DFT results

Crystal  Space group  System  Theory  Remark  Result
beta-ruthenium tetraphosphide  -  S substitutional on P, 2i site, fractional coordinates 0.27, 0.43, 0.45, growth regime where this defect forms most readily  r²SCAN with HSE06 band edges  further charges may be stable  formation energy (EF = Eg/2) 0.65 eV
cubic Zn₄SeS₃  P-43m  -  r²SCAN with HSE06 band edges  -  Fermi-level limit for hole doping measured upward from the top of the valence band -0.29 eV; n-type doping limit below the CBM 0.02 eV
orthorhombic ZnNiSnO(PO₄)₂  Pnma  -  r²SCAN+U shifted to the HSE06 gap  -  n(0) 1.70; ε_inf 2.90; n at 589 nm 1.72; long-wavelength birefringence 0.043; birefringence at a wavelength of 589 nm 0.046; constringence 54
cubic Sc₂CuZn  Fm-3m  -  r²SCAN  -  CIE 1976 lightness 69; redness (a*) 5; CIELAB b* 0.00; chroma C* 5
Li2TaO3  C2/m  electrons  r²SCAN + SOC  The undoped crystal's own electrons and holes change the coefficient by 10 μV/K or more up to 10¹⁸ per cm³ at 600 K and up to 10²⁰ at 900 K, and the second set's often at heavier doping and lower temperature too. Those values hang on the gap, and on giving electrons and holes the same relaxation time. r2SCAN usually makes a gap too narrow. HSE06 gives these bands a gap of 1.46 eV  thermopower at 900 K for a doping level of 1e+18 cm⁻³ -8 μV/K; thermopower at 900 K for a doping level of 1e+19 cm⁻³ -213 μV/K; thermopower at 900 K for a doping level of 1e+20 cm⁻³ -357 μV/K; thermopower at 900 K for a doping level of 1e+21 cm⁻³ -172 μV/K
monoclinic LiPaI₆  C2  -  r²SCAN+rVV10  -  nearest-neighbour Li–I distance 2.86 angstrom; nearest-neighbour Pa–I distance 2.92 angstrom
monoclinic Na₃Ag₂IrO₆  C2/m  -  r²SCAN  -  N(EF) 0.27 per eV per atom
triclinic BaSrCaPbSe₄  P-1  P-1 configuration  r²SCAN  -  directional harmonic mean hole mass ⟨1/mh*⟩⁻¹ 0.666 m_0; energy difference ΔE with respect to the P2/m ordered configuration -13.02 meV/atom
Ag2B2SeS3  C2  interstitial H  HSE  -  transition level ε(-/+) measured from the VBM 1.08 eV; transition level ε(-/+) measured down from the CBM 1.66 eV
triclinic SrZnNi(PO₄)₂(010) surface  P-1  Zn-terminated, with O, O, O, P and O beneath  r²SCAN+U  -  empty surface state depth below EC 0.70 eV; isotropic part of the surface stress tensor (positive for tension) 0.8 N/m
triclinic HgVCl₃  P-1  -  r²SCAN+U+rVV10  -  magnetisation μ0M 0.21 T; spin polarisation P(EF) 90 %
hexagonal Y₂Pt₃Cu  P6₃/mmc  -  r²SCAN  -  ⟨ε2^inter⟩ (800–2500 nm) 40